formula & space group & theory & formation enthalpy [eV per atom] \\
\hline
IrSc$_3$Ge$_3$ & Cmcm, #63 & r²SCAN & -0.9 \\